DFT results

crystal & space group & case & functional & formation energy with Fermi level in mid gap [eV] \\
\hline
MgGaF$_{5}$ & #20 & Er substituting for Mg, in the growth that favours it most & r2SCAN with HSE06 band edges & -0.34 \\
10H-ZnS & #186 & Zn vacancy, site 2b at 1/3 2/3 0.1, in the growth that favours it most & r2SCAN with HSE06 band edges & 1.09 \\